Simulation summary

GGA-PBEsol predicts that rhombohedral LiScPb2O6 in R3, #146 has a cell volume (hexagonal axes, 30 atoms) of 376.8 Å³ and a volume per atom of 12.56 Å³.
GGA-PBEsol gives stillwellite-type barium borophosphate a unit cell volume (Z = 3) of 307.9 Å³.
r²SCAN gives orthorhombic Co3Ga2Ge in Cmmm, #65 a unit cell volume (12 atoms) of 140.4 Å³.
RPBE gives cubic Li2O (lithium oxide) in Pn-3m, #224 a volume of the unit cell (6 atoms) of 77.46 Å³.
MACE-MPA-0 (machine-learned potential) predicts that tetragonal LaYNb4Ru6 in I4/mmm, #139 has a volume of the unit cell (24 atoms) of 430.4 Å³ and a volume per atom of 17.93 Å³.
r²SCAN predicts that rhombohedral Gd2C (digadolinium carbide) in R-3m, #166 has a conventional cell volume (hexagonal axes) of 212.3 Å³ and a number of atoms in the cell of 9.
r²SCAN gives hexagonal Li2ZnC6As in P-6m2, #187 a volume of the conventional unit cell (Z = 1) of 118.9 Å³ and a volume per atom of 11.89 Å³.
PET-MAD-S 1.6 (machine-learned potential) gives tetragonal BaScTe2F in P4/mmm, #123 a volume of the unit cell of 143.0 Å³ and a number of atoms in the cell of 5.